Simulation summary

Al3ScN4 [Amm2] was studied in DFT (LDA), where its cell volume V equals 183.5 Å³ and its number of formula units Z equals 2. Within DFT (r2SCAN), ZnBaF4 [Cmc21] is found to have a cell volume V of 355.4 Å³ and a number of atoms in the cell of 24. Within DFT (r2SCAN), NiLuC2 [P4/nmm] is found to have a cell volume V of 86.88 Å³ and a number of atoms in the cell of 8. Within DFT (r2SCAN), GaNi2Sb [Cmcm] is found to have a cell volume V of 247.2 Å³ and a number of atoms in the cell of 16.